Computed values

Calculations on ScMg14Zn in P4/mmm with r2SCAN yield a resistivity–mean free path product along the worst axis of 20.9 ×10⁻¹⁶ Ω m².
With r2SCAN+rVV10, we obtain for CrTa2Se6 in C2/m, no. 12 an EFG V_zz (Cr) of 2.37 ×10²¹ V/m², a η of the EFG at Cr of 0.99, an absolute value of the nuclear quadrupole coupling constant of chromium of 8.58 MHz, a highest nuclear quadrupole resonance frequency of chromium of 4.94 MHz, an EFG V_zz (Ta) of -15.7 ×10²¹ V/m² and a η of the EFG at Ta of 0.05.
Calculations on bismuth antimonide in Pmma, no. 51 with r2SCAN+rVV10 yield an EFG V_zz (Bi) of 13.3 ×10²¹ V/m², a η of the EFG at Bi of 0.02, an absolute value of the nuclear quadrupole coupling constant of bismuth of 136 MHz, a highest nuclear quadrupole resonance frequency of bismuth of 22.7 MHz, an EFG V_zz (Sb) of 7.56 ×10²¹ V/m² and a η of the EFG at Sb of 0.31.
Calculations on Sr2IrN in I-42d, no. 122 with r2SCAN+rVV10 yield a σ_abs/V for a small spherical nanoparticle in water at λ = 400–700 nm of 27 μm²/μm³ and a σ_abs/V for a small spherical nanoparticle in water at λ = 700–1350 nm of 10 μm²/μm³.
With optB88-vdW, we obtain for Co4Ni2Cu in P3m1 (remark: doubtful: it includes the strain energy of another functional's geometry) a ΔE_f of 0.0 eV atom⁻¹.
With r2SCAN+U, we obtain for WBO4 in Amm2 a shear modulus G of 120 GPa and a tensile modulus of 297 GPa.
With r2SCAN, we obtain for YSc2AlN in P4/mmm, no. 123 an EFG V_zz (Al) of 0.78 ×10²¹ V/m², a η of the EFG at Al of 0.00, an absolute value of the nuclear quadrupole coupling constant of aluminum of 2.76 MHz, a highest nuclear quadrupole resonance frequency of aluminum of 0.829 MHz, an EFG V_zz (N) of -0.49 ×10²¹ V/m² and a η of the EFG at N of 0.00.
Calculations on BaSnVF6 in P1, no. 1 with r2SCAN+U yield an electron density-of-states effective mass of 1.2 m0, an effective density of states for electrons at room temperature of 3.5e+19 cm⁻³, an energy distance to the next-lowest conduction band with the same spin orientation of 0.87 eV, an energy separation to the opposite-spin conduction band minimum of 0.02 eV, a hole DOS mass m_dh of 29 m0 and a N_v at room temperature of 4e+21 cm⁻³.
With r2SCAN, we obtain for Ra2TcF8 in C2/m, no. 12 an EFG V_zz (Ra) of 31.7 ×10²¹ V/m², a η of the EFG at Ra of 0.15, an EFG V_zz (Tc) of -6.56 ×10²¹ V/m², a η of the EFG at Tc of 0.29, an absolute value of the nuclear quadrupole coupling constant of technetium of 20.5 MHz and a highest nuclear quadrupole resonance frequency of technetium of 3.39 MHz.
With r2SCAN, we obtain for TiAlB4 in Immm, no. 71 a L* (CIELAB colour) of 76, a colour parameter a* of -1, a CIELAB b* (+ yellow, − blue) of 7 and a CIELAB chroma of 7.
Calculations on C6H8NO3P in P21 with r2SCAN+rVV10 shifted to the HSE06 gap yield a zero-frequency electronic refractive index of 1.71, an electronic dielectric constant of 2.93, a 589 nm refractive index of 1.75, a Δn (long-wavelength limit) of 0.230, a birefringence at 589 nm of 0.259 and an Abbe coefficient of 29.
With r2SCAN, we obtain for the (010) surface of Ca5Al2Si3O14 in C2/c, no. 15 (2 O (out of 8 O) termination above 6 O (out of 8 O) and Ca) a γ_surf of 1.2 J m-2.